First-principles data

1. CaScMg in P4/nmm, #129: r2SCAN meta-GGA Sc 3d PDOS per atom integrated over occupied states 2.0, occupied Sc 3d band centre relative to EF -0.90 eV